Calculated properties

Within r2SCAN shifted to the HSE06 gap, ordered PbZr0.6Ti0.4O3 (R3m, No. 160) is found to have an E_onset (direct absorption, α = 1/μm) of 3.91 eV, a computed absorption onset energy minus bandgap of 0.02 eV, an E_onset (direct absorption, α = 10/μm) of 4.42 eV, an α_direct at λ = 589 nm of 0.00 per μm and a theoretical maximum power conversion efficiency of a 0.5 μm thick solar cell from direct absorption of 0.1 %. LaSnSi (Cmcm) was studied in DFT-r2SCAN, where its La 5d partial density of states at the Fermi level per eV per La atom equals 0.49, its La 4f partial density of states at the Fermi level per eV per La atom equals 0.065, its Sn 5s partial density of states at the Fermi level per eV per Sn atom equals 0.032, its Sn 5p partial density of states at the Fermi level per eV per Sn atom equals 0.45 and its Si 3p partial density of states at the Fermi level per eV per Si atom equals 0.18.